DFT results

With HSE06, we obtain for ordered CdS$_{0.2}$Se$_{0.8}$ in R3m a cell volume (hexagonal axes) of 847.9 Å³, a number of atoms in the cell of 30 and a volume per atom of 28.26 Å³.